compound	symmetry	method	result
LiFeTcI6	C2, no. 5	r²SCAN	net spin moment 0.0 μB/atom
Be6B2O9	C2, no. 5	r²SCAN	shear modulus G 166 GPa; modulus of elasticity in tension 400 GPa
antiperovskite Ca3SnO	Pm-3m, no. 221	HSE06	calculated minimum direct energy gap 0.38 eV; calculated density 3.76 g/cc; energy above the convex hull of competing phases -50 meV atom⁻¹
ordered Sc0.5In0.5N	Pmmn, no. 59	PBE	static dielectric constant 48